Calculated properties

r2SCAN run on Ba2Ag4Ga3Sn (P-4m2, no. 115) finished: cell volume per atom = 24 Å3/atom
LDA run on MgZrTiO5 (Cm, no. 8), neutral Ti-on-Zr antisite defect (site 1 of 2), 48-atom cell, from the pure elements (remark: doubtful: it includes the strain energy of another functional's geometry) finished: defect formation enthalpy ΔH_f = 1.0 eV
r2SCAN run on BaZnGaF7 (P21/c, no. 14) finished: conduction-band effective mass = 0.53 m_e
r2SCAN run on Er2Cu(SO4)2(TeO3)2 (P-1) (remark: 4f levels left out) finished: calculated energy band gap = 1.7 eV
r2SCAN run on Na2CrZr2Se6 (C2/m) finished: cell volume per atom = 24 Å3/atom
HSEsol run on In2S3 (R-3c) finished: net spin moment = 0.0 Bohr magnetons per atom
r2SCAN run on CaPt2Ge2 (P4/nmm, no. 129) finished: absorptive part of the interband relative permittivity at 0.5 eV = 49, absorptive part of the interband relative permittivity at 0.75 eV = 57, absorptive part of the interband relative permittivity at 1 eV = 41, absorptive part of the interband relative permittivity at 1.25 eV = 28, absorptive part of the interband relative permittivity at 1.5 eV = 26, absorptive part of the interband relative permittivity at 2 eV = 12
r2SCAN+rVV10 with HSE06 band edges run on CdInAsS (R3m, no. 160), vacancy on the Cd sublattice (remark: further charges may be stable) finished: ZPL (e⁻ capture at q = -1) = 0.38 eV, structural relaxation energy after a defect of charge -1 captures an electron = 0.66 eV, average phonon energy ⟨ħω⟩ for electron trapping at a defect of charge -1 = 15 meV, Huang–Rhys factor (lower bound) for electron capture in the -1 charge state = 43.1, classical barrier for nonradiative electron capture in the -1 charge state = 0.03 eV
r2SCAN+rVV10 run on Fm-3m Au(111) on P63mc CdSe(0001)A finished: d_min (film–substrate) = 2.89 Å, interface dipole = 0.40 eV
r2SCAN shifted to the HSE06 gap run on Ag2FeGeS4 (I-42m, no. 121) finished: calculated absorption threshold measured from the band-gap energy = 0.00 eV, direct absorption edge (α = 10 μm⁻¹) = 2.72 eV, α at 589 nm (direct transitions only) = 0.00 per μm, limiting efficiency of a 0.5-micrometre-thick solar cell based on the direct absorption spectrum = 18.9 %
r2SCAN run on Ti3Ta2B6 (Cmmm), (101) surface finished: workfunction = 4.3 eV
PBEsol run on K2HfF4Cl2 (C2/m, no. 12) (remark: doubtful) finished: harmonic mean of the directional hole effective masses = 8.261 m_e